Simulation summary

| Formula | Space group | Theory | Activation energy for dissociative chemisorption of H2(g) (ML potential energies and geometries) [eV] | MLIP activation barrier Ea for dissociation of adsorbed H2 at MLIP-optimized geometries [eV] |
|---|---|---|---|---|
| GaNiLaGe(131) surface | Cmcm, orthorhombic | PET-MAD (on structures that it relaxed, not DFT) | 0.00 | 0.07 |